Calculated properties

formula  symmetry  case  lab value  method  remark  result
CaPbSe₂  R3̄m  -  -  HSE06  -  computed E_g 1.62 eV
α-O₆P₂Zn  C2/c  -  O6P2Zn (amorphous): density 2.88 g/cm³ (melt-quenched glass)  r2SCAN+rVV10  -  mass density 3.68 g/cm3; energy above the convex hull of competing phases -43 meV per atom; E_coh per atom 5.14 eV per atom
sperrylite (As₂Pt)  -  Te replacing As  -  HSE06  further charges may be stable  trap level E_t − E_v (0/+) 0.61 eV; trap depth E_c − E_t (0/+) 0.00 eV
In₂Mg₃S₆  R3  temperature: 300 K  -  r2SCAN+rVV10  -  frequency below which phonons contribute 50% of κ_L 35 cm-1; frequency below which phonons contribute 90% of κ_L 127 cm-1
Mn₈Ru  I4/mmm  -  -  r²SCAN  -  mean Bader charge on manganese atoms 0.13 e; mean Bader charge on ruthenium atoms -1.04 e
C₂H₆MnO₆  P2₁/c  -  -  r2SCAN+U+rVV10  -  Mn 3d PDOS per atom integrated over occupied states 5.2; barycentre of the filled part of the Mn 3d band referenced to the valence band edge E_v -1.94 eV; H 1s PDOS per atom integrated over occupied states 0.5; barycentre of the filled part of the H 1s band referenced to the valence band edge E_v -7.37 eV; C 2p PDOS per atom integrated over occupied states 2.0; barycentre of the filled part of the C 2p band referenced to the valence band edge E_v -7.13 eV
Si₄Y₅  Pnma  neutral missing Si atom, lattice site 8d, (x, y, z) = (0.14, 0.04, 0.97), μ_Si at the Si-rich limit  -  r²SCAN  -  E_f (unrelaxed) 2.68 eV; net magnetic moment change Δμ -2.2 Bohr magnetons
BaGd2O4  Pnma  neutral O vacancy, site 4c at 0.38 0.25 0.52, O-rich  -  r²SCAN  -  E_f (unrelaxed) 6.98 eV; net magnetic moment change Δμ 0.0 Bohr magnetons